First-principles data

According to r2SCAN, Co6AlGe (Fm-3m) has a volume of the conventional unit cell (Z = 4) of 370.6 Å³.